Simulation summary

## ditantalum silicide (space group Pnma, no. 62)
PBE results
net moment per formula unit: 0.00 μB

## CuTaO3 (space group C2/m)
HSEsol results
net moment per formula unit: 0.00 μB

## ZnAl2GeN4 (space group Pmn2_1, no. 31)
HSE06 results
net moment per formula unit: 0.00 μB

## CoRhAs (space group Pnma, no. 62)
r²SCAN results
net moment per formula unit: 0.83 μB

## SrCaO2 (space group I41/amd)
r²SCAN results
net moment per formula unit: 0.00 μB

## BaAg2MnSe4 (space group I222)
r²SCAN results
remark: another spin order may be lower
net moment per formula unit: 3.40 μB

## Sr3Mn2O5 (space group Immm)
r²SCAN results
remark: another spin order may be lower
net moment per formula unit: 6.88 μB

## HoIr2B2 (space group Fddd, no. 70)
PBE results
remark: 4f moments left out
net moment per formula unit: 0.00 μB

## AgZn2Al (space group R3m, no. 160)
r²SCAN results
net moment per formula unit: 0.00 μB

## tetragonal La2CoO4 (space group I4/mmm, no. 139)
r²SCAN results
net moment per formula unit: 0.00 μB

## LiMgPt (space group Cmcm)
PBEsol results
net moment per formula unit: 0.00 μB

## Sr8Ga2Ge (space group C2/m, no. 12)
r²SCAN results
net moment per formula unit: 1.97 μB

## CuBSeS (space group Cc, no. 9)
r2SCANh results
net moment per formula unit: 0.00 μB

## La2AlWN5 (space group P-1, no. 2)
r²SCAN results
net moment per formula unit: 0.00 μB

## AgSbSe (space group P2_1/c, no. 14)
r2SCAN+rVV10 results
net moment per formula unit: 0.00 μB

## MoP2Se2 (space group P3m1)
r2SCAN+D4 results
net moment per formula unit: 0.00 μB

## AgRhS2 (space group R-3m)
HSE06 results
net moment per formula unit: 0.00 μB

## thorium diarsenide (space group Pnma, no. 62)
r²SCAN results
net moment per formula unit: 0.00 μB

## BaPdF4 (space group P4/mbm)
r2SCAN+rVV10 results
net moment per formula unit: 0.00 μB

## orthorhombic gallium(III) selenide (space group Imm2, no. 44)
r2SCAN+rVV10 results
net moment per formula unit: 0.00 μB

## CrTaF6 (space group I4/mmm, no. 139)
r²SCAN results
net moment per formula unit: 0.00 μB

## InAlSe3 (space group P6_1, no. 169)
r2SCAN+rVV10 results
net moment per formula unit: 0.00 μB

## chalcopyrite copper iron sulfide
B3LYP results
remark: in its own antiferromagnetic order
net moment per formula unit: 0.00 μB

## Ba3TeS2 (space group P-3m1, no. 164)
r2SCAN+rVV10 results
net moment per formula unit: 0.00 μB

## TlTaO3 (space group Fd-3m, no. 227)
r²SCAN results
net moment per formula unit: 0.00 μB

## La2ThGeNb2O12 (space group C2/c, no. 15)
r²SCAN results
net moment per formula unit: 0.00 μB

## Tutton's salt Tl2Fe(SO4)2·6H2O
r2SCAN+U results
remark: the magnetic order is undecided
net moment per formula unit: 4.00 μB

## CaMn(CO3)2 (space group R-3, no. 148)
r2SCAN+U results
net moment per formula unit: 0.00 μB

## TiAlO3 (space group R-3, no. 148)
r²SCAN results
remark: other calculations of this phase find no net moment
net moment per formula unit: 1.0 μB

## Ni4Ge3As9 (space group Cm)
PBE results
net moment per formula unit: 0.00 μB

## Ag2CdGeTe4 (space group I-4, no. 82)
HSE06 results
net moment per formula unit: 0.00 μB

## SrCu2Si (space group R-3m, no. 166)
r²SCAN results
net moment per formula unit: 0.00 μB